## Al4PtNiCo4Ir2Ti4 in I-42m
PET-OMat-S (machine-learned potential) results
unit cell volume (32 atoms): 431.4 Å³

## Al2GaSb3 in C2221
DFT (PBEsol) results
unit cell volume: 695.3 Å³
number of atoms in the cell: 24
volume per atom: 28.97 Å³

## ytterbium(II) chloride (YbCl2) in Pbca
RPBE results
unit cell volume: 668.9 Å³
number of formula units Z: 8
volume per atom: 27.87 Å³

## AlBe4Hf4Ge3 in P-6m2
DFT (PBEsol) results
unit cell volume (Z = 1): 175.1 Å³

## K2I3Cl in P-1
DFT (r2SCAN) results
unit cell volume: 545.5 Å³
number of formula units Z: 2

## OsTlOCl4 in C2/m
DFT (LDA) results
unit cell volume: 282.8 Å³
number of atoms in the cell: 14

## IrPdGeSi in Pmn21
DFT (PBEsol) results
unit cell volume: 119.4 Å³
number of atoms in the cell: 8
volume per atom: 14.92 Å³

## SnZnTi6 in Pm-3
DFT (r2SCAN) results
unit cell volume (8 atoms): 136.5 Å³

## SrH2Se2 in C2/m
PET-MAD-S 1.6+D3(BJ) (machine-learned potential) results
unit cell volume: 242.8 Å³
number of formula units Z: 2

## kaliochalcite (KCu2H3O10S2)
DFT (r2SCAN) results
unit cell volume: 380.2 Å³
number of formula units Z: 2

## ReNb3Zr2 in R-3m
DFT (r2SCAN) results
unit cell volume (hexagonal axes): 349.9 Å³
number of formula units Z: 3

## Ni2Y3Si2 in Immm
DFT (r2SCAN) results
unit cell volume: 282.0 Å³
number of formula units Z: 2